PtSi3As2 in P1 by DFT-r2SCAN (remark: signs depend on the cell's orientation) -> second-harmonic coefficient (d33) -31.0 pm/V, second-harmonic coefficient (d32) 26.9 pm/V, second-harmonic coefficient (d13) -18.9 pm/V, second-harmonic coefficient (d31) 1.49 pm/V
ordered Ga0.5Al0.5Sb in I-42d, point defect Sb_Ga by r2SCAN+rVV10 with HSE06 band edges -> unpaired electrons (charge +2) 0.00, unpaired electrons (charge +1) 1, unpaired electrons (charge 0) 0.00, unpaired electrons (charge -1) 1, unpaired electrons (charge -2) 0.00
YMnGe in Pnma by DFT-r2SCAN -> field gradient Vzz (Ge) 5.60 ×10²¹ V/m², field gradient's asymmetry (Ge) 0.26, quadrupole coupling size (Ge) 26.6 MHz, highest NQR line (Ge) 4.40 MHz
C9H11CdCl2NO6 in P-1 by r2SCAN+rVV10 -> electron density of states mass 4.8 m_e, effective density of conduction states at 300 K 2.6e+20 per cm³, distance to the next conduction band 0.08 eV, hole mass 12 m_e, hole density of states mass 12 m_e, effective density of valence states at 300 K 1.1e+21 per cm³